Computed values

Gd2Si2O7 (gadolinium disilicate) in P21/c | r2SCAN meta-GGA | electrons per atom (filled shells, O 2p): 5.0 | band centre from the valence band top (filled shells, O 2p): -2.50 eV
SiAs4Te8 in F-43m | a photovoltaic cell's simulation (drift-diffusion, with HSE06's gap and AMSET on r²SCAN's bands) | cell efficiency under the laser at 450 nm: 3.83 % | fill factor under the laser at 450 nm: 54 % | short-circuit current per watt under the laser at 450 nm: 363 mA/W | open-circuit voltage under the laser at 450 nm: 0.20 V
Zr-Pd compound ZrPd2 in P6222 | r²SCAN+rVV10 | magnetic moment: 0.00 μB/atom
BiTeI (bismuth tellurium iodide) in P63mc | r²SCAN+rVV10 shifted to the HSE06 gap | computed onset above band gap: 0.08 eV | onset of direct absorption at 10 per μm: 2.24 eV | direct absorption at 589 nm: 3.7 per μm | efficiency of an ideal solar cell 0.5 μm thick by direct absorption: 25.4 %
Rb4PbO4 in P-1 | r2SCAN meta-GGA | volume: 23.4 Å³/atom
CaMg3Ge8O20 in Pm | SG4 | electron effective mass: 0.31 m_e
Li2WF6 in P-31m, P-31m order with 67% unlike pairs | r2SCAN meta-GGA | volume: 10.5 Å³/atom
Cu2Cd0.1Zn0.9GeTe4 in I-42m, random alloy | HSE06 hybrid DFT | computed band gap: 0.41 eV
V-Fe-Zn compound V2Fe3Zn2 in Cmmm | r2SCAN meta-GGA | electrons per atom (filled shells, V 3d): 4.0 | band centre from the Fermi level (filled shells, V 3d): -2.43 eV | electrons per atom (filled shells, Fe 3d): 6.8 | band centre from the Fermi level (filled shells, Fe 3d): -2.78 eV | electrons per atom (filled shells, Zn 3d): 10 | band centre from the Fermi level (filled shells, Zn 3d): -7.44 eV
Bi2Fe3O7 in P21 | r²SCAN+rVV10 | largest atomic moment: 3.54 μB | magnetisation: 0.00 T | lead of parallel spins over the best other order: -185 meV per magnetic atom
AlAm2TaO6 (aluminum americium tantalum oxide) in I4/m | r2SCAN meta-GGA | electrons per atom (filled shells, Ta 5d): 2.5 | band centre from the valence band top (filled shells, Ta 5d): -7.19 eV | electrons per atom (filled shells, O 2p): 4.9 | band centre from the valence band top (filled shells, O 2p): -6.17 eV
InGa2Te4 in P-42m | r²SCAN+rVV10 | resistivity times mean free path along worst axis: 50.6 ×10⁻¹⁶ Ω m²